Computed values

When a (110) slab of zinc-blende magnesium selenide (No. 216) is calculated with HSE06, as a correction to r2SCAN+rVV10, the surface IP (HSE06) is 6.88 eV and the E_vac − E_C (HSE06) is 3.20 eV.
We ran HSE06, as a correction to r2SCAN+rVV10 on a (01-12) slab of HgSnF6 (No. 148) and found that its surface IP (HSE06) is 10.85 eV and its HSE06 electron affinity of the most stable surface is 6.32 eV.
We ran HSE06, as a correction to r2SCAN+rVV10 on a (11-1) slab of LaAsO3 (No. 11) and found that its surface IP (HSE06) is 6.10 eV and its HSE06 electron affinity of the most stable surface is 2.14 eV.
When the (010) surface of BiF5 (Cmc21) is calculated with HSE06, as a correction to r2SCAN+rVV10 (remark: the crystal distorts in a learned potential), the surface IP (HSE06) is 11.78 eV and the HSE06 electron affinity of the most stable surface is 8.68 eV.
When the (100) surface of orthorhombic LaScO3 (Pnma) is calculated with HSE06, as a correction to r2SCAN+rVV10, the surface IP (HSE06) is 6.92 eV and the E_vac − E_C (HSE06) is 1.06 eV.
We ran HSE06, as a correction to r2SCAN+rVV10 on the (11-1) surface of Zn2Sn2AsP3 (C2) and found that its surface IP (HSE06) is 5.44 eV and its HSE06 electron affinity of the most stable surface is 3.99 eV.
We ran HSE06, as a correction to r2SCAN+rVV10 on a (100) slab of aluminum vanadate (No. 12) and found that its surface IP (HSE06) is 10.47 eV and its E_vac − E_C (HSE06) is 6.64 eV.